hafnium triselenide (Cmcm, orthorhombic) / r²SCAN+rVV10 (remark: elastically unstable) / density: 7.18 g/cm³
Bi2MgIrO6 (P21/c) / hybrid DFT (HSE06) / sizes of the largest moments within atomic spheres (Ir): 0.50 μB
Nb8Re (I4/mmm, tetragonal), external pressure of 8 GPa / r²SCAN+rVV10 / theoretical band gap: 0.00 eV
CuSb2Xe4F20 (I-4) / r²SCAN+rVV10 / effective density of valence states at 300 K: 8.4e+20 per cm³ / distance to the next valence band of its spin: 0.89 eV / distance to the valence top of the other spin: 0.78 eV